DFT results

With r²SCAN, we obtain for Tl₂AcPu₃O₁₂ (No. 166) an E above hull of 79 meV/atom, a cohesive energy of 5.34 eV atom⁻¹ and a mass per unit volume of 8.37 g/cm³.
Calculations on Ca₂Au₂Cu₃ (No. 12) with PET-MAD-S 1.6 (machine-learned potential) yield a mean atomic volume of 18.8 Å3/atom.
With r²SCAN, we obtain for Ga₂NP (No. 156) (+2.4% (101̄0) biaxial strain, out-of-plane dimension fixed) (remark: doubtful) an electrical resistivity at 300 K of 48.0 μΩ-cm.
Calculations on the random-alloy phase of (Y₀.₇₅Dy₀.₂₅)₂O₃ (No. 206) with r²SCAN yield a mean atomic volume of 14.9 Å3/atom.
Calculations on SrPdS (No. 109) with PBEsol0 yield a computed band gap of 1.62 eV.
Calculations on 1T-Gd₂CCl₂ with r2SCAN+rVV10 yield an average gadolinium spin moment with its induced spin polarisation included of 7 μB.
Calculations on NiGeIrO₆ (No. 163) with r2SCAN+U and HSE06 yield a high-frequency dielectric constant ε∞ of 8.64, a lattice contribution to the permittivity ε_latt of 10.3, a refr. index of 2.94, a n_max − n_min of 0.437, a normal-incidence reflectance below the band gap of 0.242 and an αel of 15.9 Å³ per formula unit.
Calculations on FeNiB (No. 127) with r²SCAN yield a maximum on-site magnetic moment of 2.37 μB, a magnetisation μ0M of 1.17 T, a spin polarization ratio at the Fermi energy (absolute value) of 66 % and an energy advantage of parallel spin alignment over the best alternative arrangement of 15 meV per magnetic atom.
Calculations on Sc₃BSb (No. 221) with r²SCAN yield a free-carrier plasma energy without interband screening of 3.01 eV, a lowest bulk plasmon energy of 15.38 eV, an onset of interband transitions of 0.37 eV, a solar absorptance at zero transmittance of 53 %, a visible light transmission (VLT) through a 10 nm film of 33 % and an average interband contribution to Im(ε) in the 800–2500 nm range of 17.
With r2SCAN+rVV10, we obtain for C₆H₄PbS₂ (No. 14) a B0 of 30 GPa.
Calculations on C_P in CaIr₂P₂ (No. 154) with r2SCAN with HSE06 band edges yield a trap level Et − Ev (+/−) of 0.38 eV and a trap depth Ec − Et (+/−) of 0.34 eV.
Calculations on Fe (No. 63) with r²SCAN yield a principal component of the electric field gradient at the iron site of -0.97 ×10²¹ V/m² and a η of the EFG at Fe of 0.30.
With r2SCAN+rVV10, we obtain for SrAgSb (No. 189) a 11 component of the elastic stiffness tensor in Voigt notation of 80.1 GPa, a 12 component of the elastic stiffness tensor in Voigt notation of 29.6 GPa, a 13 component of the elastic stiffness tensor in Voigt notation of 37.9 GPa, a 33 component of the elastic stiffness tensor in Voigt notation of 98.0 GPa and a 44 component of the elastic stiffness tensor in Voigt notation of 39.2 GPa.
With r²SCAN, we obtain for Hf₃CrNi₁₂ (No. 123) a worst-axis ρ0λ of 76.9 ×10⁻¹⁶ Ω m² and a spin polarization of the current of -34 %.
With r2SCAN with HSE06 band edges, we obtain for Baᵢ in BaMg(CO₃)₂ (No. 167) (at the defect's most favorable μ limit) (remark: further charges may be stable) a defect formation energy with EF halfway between the VBM and CBM of 6.51 eV.
Calculations on MgAlO(PO₄) (No. 14) (T = 600 K) with r²SCAN yield an ω at 50% κph accumulation (100 nm grains) of 86 cm-1 and an ω at 90% κph accumulation (100 nm grains) of 304 cm-1.